First-principles data

Calculations on NH<sub>4</sub>Ho(SO<sub>4</sub>)<sub>2</sub>·H<sub>2</sub>O (P2<sub>1</sub>/c, No. 14) with r²SCAN yield a DOS effective mass m<sub>d</sub>* of the conduction band of 0.55 m0, an effective density of states at the conduction band edge at 300 K of 1e+19 cm⁻³, an energy difference between the first and second conduction bands of 0.23 eV, an effective mass (holes) of 22 m0, a density-of-states mass m<sub>d</sub>* for holes of 14 m0 and a valence band effective density of states N<sub>v</sub> at 300 K of 1.3e+21 cm⁻³.
Calculations on Na<sub>3</sub>LiNiSeO<sub>6</sub> (C2, No. 5) with r2SCAN+U yield a DOS effective mass m<sub>d</sub>* of the conduction band of 0.36 m0, an effective density of states at the conduction band edge at 300 K of 5.4e+18 cm⁻³, an energy offset of the next same-spin conduction band of 1.94 eV, a separation between the spin-up and spin-down conduction band minima of 0.08 eV, an effective mass (holes) of 8.3 m0 and a density-of-states mass m<sub>d</sub>* for holes of 12 m0.
With r²SCAN, we obtain for CsSnBO<sub>3</sub> (P2<sub>1</sub>3, No. 198) a DOS effective mass m<sub>d</sub>* of the conduction band of 3.1 m0, an effective density of states at the conduction band edge at 300 K of 1.4e+20 cm⁻³, an energy difference between the first and second conduction bands of 0.00 eV, an effective mass (holes) of 4.7 m0, a density-of-states mass m<sub>d</sub>* for holes of 13 m0 and a valence band effective density of states N<sub>v</sub> at 300 K of 1.2e+21 cm⁻³.
Calculations on GaNb<sub>4</sub>Te<sub>4</sub>Se<sub>4</sub> (F-43m, No. 216) with r2SCAN+rVV10 yield a DOS effective mass m<sub>d</sub>* of the conduction band of 0.96 m0, an effective density of states at the conduction band edge at 300 K of 2.4e+19 cm⁻³, an energy offset of the next same-spin conduction band of 0.30 eV, a separation between the spin-up and spin-down conduction band minima of 0.06 eV, an effective mass (holes) of 4.2 m0 and a density-of-states mass m<sub>d</sub>* for holes of 4.0 m0.
Calculations on C<sub>4</sub>HN<sub>7</sub>O<sub>3</sub> (P2<sub>1</sub>/c, No. 14) with r2SCAN+rVV10 yield a DOS effective mass m<sub>d</sub>* of the conduction band of 5.2 m0, an effective density of states at the conduction band edge at 300 K of 3e+20 cm⁻³, an energy difference between the first and second conduction bands of 0.00 eV, an effective mass (holes) of 7.8 m0, a density-of-states mass m<sub>d</sub>* for holes of 12 m0 and a valence band effective density of states N<sub>v</sub> at 300 K of 9.9e+20 cm⁻³.
With r²SCAN, we obtain for Li<sub>2</sub>B<sub>4</sub>O<sub>7</sub> (LB4) (I4<sub>1</sub>cd, No. 110) a DOS effective mass m<sub>d</sub>* of the conduction band of 0.68 m0, an effective density of states at the conduction band edge at 300 K of 1.4e+19 cm⁻³, an energy difference between the first and second conduction bands of 0.85 eV, an effective mass (holes) of 8.6 m0, a density-of-states mass m<sub>d</sub>* for holes of 11 m0 and a valence band effective density of states N<sub>v</sub> at 300 K of 9.6e+20 cm⁻³.
With r²SCAN, we obtain for BaBeTiO4 (Cm) a DOS effective mass m<sub>d</sub>* of the conduction band of 2.2 m0, an effective density of states at the conduction band edge at 300 K of 8.5e+19 cm⁻³, an energy difference between the first and second conduction bands of 0.20 eV, an effective mass (holes) of 2.2 m0, a density-of-states mass m<sub>d</sub>* for holes of 3.2 m0 and a valence band effective density of states N<sub>v</sub> at 300 K of 1.5e+20 cm⁻³.
With r2SCAN+rVV10, we obtain for SrCaZnSbP (Cmc2<sub>1</sub>, No. 36) a DOS effective mass m<sub>d</sub>* of the conduction band of 1.0 m0, an effective density of states at the conduction band edge at 300 K of 2.6e+19 cm⁻³, an energy difference between the first and second conduction bands of 0.74 eV, an effective mass (holes) of 0.24 m0, a density-of-states mass m<sub>d</sub>* for holes of 0.32 m0 and a valence band effective density of states N<sub>v</sub> at 300 K of 4.6e+18 cm⁻³.
With r²SCAN, we obtain for Ba2RhF8 (C2/m) a DOS effective mass m<sub>d</sub>* of the conduction band of 19 m0, an effective density of states at the conduction band edge at 300 K of 2.1e+21 cm⁻³, an energy offset of the next same-spin conduction band of 1.89 eV, a density-of-states mass m<sub>d</sub>* for holes of 26 m0, a valence band effective density of states N<sub>v</sub> at 300 K of 3.3e+21 cm⁻³ and a separation of the two highest valence bands in the VBM spin channel of 0.29 eV.
With r2SCAN+rVV10, we obtain for K<sub>2</sub>MoS<sub>4</sub> (potassium tetrathiomolybdate(VI)) (Pnma, No. 62) a DOS effective mass m<sub>d</sub>* of the conduction band of 1.1 m0, an effective density of states at the conduction band edge at 300 K of 2.9e+19 cm⁻³, an energy difference between the first and second conduction bands of 0.18 eV, an effective mass (holes) of 1.5 m0, a density-of-states mass m<sub>d</sub>* for holes of 1.8 m0 and a valence band effective density of states N<sub>v</sub> at 300 K of 6e+19 cm⁻³.
Calculations on CrN (chromium(III) nitride) (Cmcm, No. 63) with r²SCAN yield a DOS effective mass m<sub>d</sub>* of the conduction band of 6.1 m0, an effective density of states at the conduction band edge at 300 K of 3.8e+20 cm⁻³, an energy offset of the next same-spin conduction band of 0.00 eV, an effective mass (holes) of 2.7 m0, a density-of-states mass m<sub>d</sub>* for holes of 5.7 m0 and a valence band effective density of states N<sub>v</sub> at 300 K of 3.4e+20 cm⁻³.
With r2SCAN+rVV10, we obtain for Y2GeSe4 (Fd-3m) a DOS effective mass m<sub>d</sub>* of the conduction band of 3.1 m0, an effective density of states at the conduction band edge at 300 K of 1.4e+20 cm⁻³, an energy difference between the first and second conduction bands of 0.00 eV, an effective mass (holes) of 0.53 m0, a density-of-states mass m<sub>d</sub>* for holes of 4.2 m0 and a valence band effective density of states N<sub>v</sub> at 300 K of 2.1e+20 cm⁻³.
Calculations on RbNpNbO6 (Imma) with r²SCAN yield a DOS effective mass m<sub>d</sub>* of the conduction band of 1.8 m0, an effective density of states at the conduction band edge at 300 K of 6.2e+19 cm⁻³, an energy offset of the next same-spin conduction band of 0.02 eV, a density-of-states mass m<sub>d</sub>* for holes of 39 m0, a valence band effective density of states N<sub>v</sub> at 300 K of 6e+21 cm⁻³ and a separation of the two highest valence bands in the VBM spin channel of 0.00 eV.
With r2SCAN+rVV10, we obtain for C6H5N3OS (P21) a DOS effective mass m<sub>d</sub>* of the conduction band of 12 m0, an effective density of states at the conduction band edge at 300 K of 1.1e+21 cm⁻³, an energy difference between the first and second conduction bands of 0.03 eV, an effective mass (holes) of 10 m0, a density-of-states mass m<sub>d</sub>* for holes of 12 m0 and a valence band effective density of states N<sub>v</sub> at 300 K of 1e+21 cm⁻³.
Calculations on KAgZnS<sub>2</sub> (Cmme, No. 67) with r2SCAN+rVV10 yield a DOS effective mass m<sub>d</sub>* of the conduction band of 0.39 m0, an effective density of states at the conduction band edge at 300 K of 6.2e+18 cm⁻³, an energy difference between the first and second conduction bands of 0.76 eV, an effective mass (holes) of 0.66 m0, a density-of-states mass m<sub>d</sub>* for holes of 0.91 m0 and a valence band effective density of states N<sub>v</sub> at 300 K of 2.2e+19 cm⁻³.
With r2SCAN+rVV10, we obtain for CsTlSiTe<sub>2</sub>S (C2/m, No. 12) a DOS effective mass m<sub>d</sub>* of the conduction band of 1.3 m0, an effective density of states at the conduction band edge at 300 K of 3.5e+19 cm⁻³, an energy difference between the first and second conduction bands of 0.37 eV, an effective mass (holes) of 1.1 m0, a density-of-states mass m<sub>d</sub>* for holes of 4.5 m0 and a valence band effective density of states N<sub>v</sub> at 300 K of 2.4e+20 cm⁻³.
Calculations on GdYCr2O8 (I-4m2) with r2SCAN+U yield a DOS effective mass m<sub>d</sub>* of the conduction band of 5.7 m0, an effective density of states at the conduction band edge at 300 K of 3.4e+20 cm⁻³, an energy offset of the next same-spin conduction band of 0.03 eV, a separation between the spin-up and spin-down conduction band minima of 0.81 eV, an effective mass (holes) of 4.4 m0 and a density-of-states mass m<sub>d</sub>* for holes of 3.3 m0.
Calculations on Cs<sub>2</sub>SrCrI<sub>6</sub> (C2/m, No. 12) with r2SCAN+U+rVV10 yield a DOS effective mass m<sub>d</sub>* of the conduction band of 4.5 m0, an effective density of states at the conduction band edge at 300 K of 2.4e+20 cm⁻³, an energy offset of the next same-spin conduction band of 2.45 eV, a separation between the spin-up and spin-down conduction band minima of 1.82 eV, an effective mass (holes) of 4.0 m0 and a density-of-states mass m<sub>d</sub>* for holes of 2.6 m0.
With r2SCAN+U, we obtain for NaNi(CO3)(SO4) (P21) a DOS effective mass m<sub>d</sub>* of the conduction band of 13 m0, an effective density of states at the conduction band edge at 300 K of 1.2e+21 cm⁻³, an energy offset of the next same-spin conduction band of 0.01 eV, an effective mass (holes) of 3.3 m0, a density-of-states mass m<sub>d</sub>* for holes of 7.7 m0 and a valence band effective density of states N<sub>v</sub> at 300 K of 5.3e+20 cm⁻³.
Calculations on Ag2NpO4 (C2/m) with r²SCAN yield a DOS effective mass m<sub>d</sub>* of the conduction band of 11 m0, an effective density of states at the conduction band edge at 300 K of 8.8e+20 cm⁻³, an energy offset of the next same-spin conduction band of 0.01 eV, an effective mass (holes) of 4.8 m0, a density-of-states mass m<sub>d</sub>* for holes of 5.9 m0 and a valence band effective density of states N<sub>v</sub> at 300 K of 3.6e+20 cm⁻³.
With r²SCAN, we obtain for Rb<sub>2</sub>SmTmO<sub>4</sub> (P2/m, No. 10) a DOS effective mass m<sub>d</sub>* of the conduction band of 0.62 m0, an effective density of states at the conduction band edge at 300 K of 1.2e+19 cm⁻³, an energy difference between the first and second conduction bands of 0.22 eV, an effective mass (holes) of 2.4 m0, a density-of-states mass m<sub>d</sub>* for holes of 5.9 m0 and a valence band effective density of states N<sub>v</sub> at 300 K of 3.6e+20 cm⁻³.
Calculations on KLiMoO<sub>4</sub> (potassium lithium molybdate) (Cc, No. 9) with r²SCAN yield a DOS effective mass m<sub>d</sub>* of the conduction band of 18 m0, an effective density of states at the conduction band edge at 300 K of 2e+21 cm⁻³, an energy difference between the first and second conduction bands of 0.01 eV, an effective mass (holes) of 9.3 m0, a density-of-states mass m<sub>d</sub>* for holes of 9.9 m0 and a valence band effective density of states N<sub>v</sub> at 300 K of 7.8e+20 cm⁻³.
With r2SCAN+U, we obtain for In3UBr2Cl6 (C2/m) a DOS effective mass m<sub>d</sub>* of the conduction band of 1.3 m0, an effective density of states at the conduction band edge at 300 K of 3.7e+19 cm⁻³, an energy offset of the next same-spin conduction band of 0.02 eV, a density-of-states mass m<sub>d</sub>* for holes of 18 m0, a valence band effective density of states N<sub>v</sub> at 300 K of 1.9e+21 cm⁻³ and a separation of the two highest valence bands in the VBM spin channel of 0.00 eV.
Calculations on KLiHfF<sub>6</sub> (P-31c, No. 163) with r²SCAN yield a DOS effective mass m<sub>d</sub>* of the conduction band of 0.70 m0, an effective density of states at the conduction band edge at 300 K of 1.5e+19 cm⁻³, an energy difference between the first and second conduction bands of 0.21 eV, an effective mass (holes) of 38 m0, a density-of-states mass m<sub>d</sub>* for holes of 33 m0 and a valence band effective density of states N<sub>v</sub> at 300 K of 4.7e+21 cm⁻³.
Calculations on Ti3V2Sb(PO4)6 (R3) with r2SCAN+U yield a DOS effective mass m<sub>d</sub>* of the conduction band of 21 m0, an effective density of states at the conduction band edge at 300 K of 2.4e+21 cm⁻³, an energy offset of the next same-spin conduction band of 0.03 eV, a separation between the spin-up and spin-down conduction band minima of 0.04 eV, a density-of-states mass m<sub>d</sub>* for holes of 22 m0 and a valence band effective density of states N<sub>v</sub> at 300 K of 2.7e+21 cm⁻³.
With r2SCAN+U, we obtain for monoclinic MnH2Se2O8 (P21/c, no. 14) a DOS effective mass m<sub>d</sub>* of the conduction band of 0.58 m0, an effective density of states at the conduction band edge at 300 K of 1.1e+19 cm⁻³, an energy offset of the next same-spin conduction band of 0.63 eV, an effective mass (holes) of 25 m0, a density-of-states mass m<sub>d</sub>* for holes of 11 m0 and a valence band effective density of states N<sub>v</sub> at 300 K of 8.8e+20 cm⁻³.
Calculations on RbTlCdBr6 (P312) with r2SCAN+rVV10 yield a DOS effective mass m<sub>d</sub>* of the conduction band of 0.75 m0, an effective density of states at the conduction band edge at 300 K of 1.6e+19 cm⁻³, an energy difference between the first and second conduction bands of 2.32 eV, an effective mass (holes) of 5.5 m0, a density-of-states mass m<sub>d</sub>* for holes of 16 m0 and a valence band effective density of states N<sub>v</sub> at 300 K of 1.6e+21 cm⁻³.
With r²SCAN, we obtain for KHf<sub>2</sub>N<sub>3</sub> (Cmcm, No. 63) a DOS effective mass m<sub>d</sub>* of the conduction band of 0.78 m0, an effective density of states at the conduction band edge at 300 K of 1.7e+19 cm⁻³, an energy difference between the first and second conduction bands of 1.98 eV, an effective mass (holes) of 1.2 m0, a density-of-states mass m<sub>d</sub>* for holes of 4.3 m0 and a valence band effective density of states N<sub>v</sub> at 300 K of 2.3e+20 cm⁻³.
Calculations on Rb4HgAs2 (R-3m) with r2SCAN+rVV10 yield a DOS effective mass m<sub>d</sub>* of the conduction band of 0.28 m0, an effective density of states at the conduction band edge at 300 K of 3.7e+18 cm⁻³, an energy difference between the first and second conduction bands of 1.59 eV, an effective mass (holes) of 2.7 m0, a density-of-states mass m<sub>d</sub>* for holes of 5.9 m0 and a valence band effective density of states N<sub>v</sub> at 300 K of 3.6e+20 cm⁻³.
With r2SCAN+U, we obtain for KV<sub>2</sub>(PO<sub>4</sub>)<sub>3</sub> (Cc, No. 9) a DOS effective mass m<sub>d</sub>* of the conduction band of 5.1 m0, an effective density of states at the conduction band edge at 300 K of 2.9e+20 cm⁻³, an energy offset of the next same-spin conduction band of 0.00 eV, a separation between the spin-up and spin-down conduction band minima of 0.86 eV, an effective mass (holes) of 16 m0 and a density-of-states mass m<sub>d</sub>* for holes of 8.9 m0.
Calculations on Na<sub>4</sub>Ga<sub>3</sub>Ge<sub>3</sub>O<sub>12</sub>Cl (P-43n, No. 218) with r²SCAN yield a DOS effective mass m<sub>d</sub>* of the conduction band of 0.46 m0, an effective density of states at the conduction band edge at 300 K of 7.7e+18 cm⁻³, an energy difference between the first and second conduction bands of 1.78 eV, an effective mass (holes) of 23 m0, a density-of-states mass m<sub>d</sub>* for holes of 27 m0 and a valence band effective density of states N<sub>v</sub> at 300 K of 3.6e+21 cm⁻³.
Calculations on MgZnNiMnTi<sub>4</sub>O<sub>12</sub> (P1, No. 1) with r2SCAN+U yield a DOS effective mass m<sub>d</sub>* of the conduction band of 13 m0, an effective density of states at the conduction band edge at 300 K of 1.2e+21 cm⁻³, an energy offset of the next same-spin conduction band of 0.01 eV, an effective mass (holes) of 24 m0, a density-of-states mass m<sub>d</sub>* for holes of 17 m0 and a valence band effective density of states N<sub>v</sub> at 300 K of 1.8e+21 cm⁻³.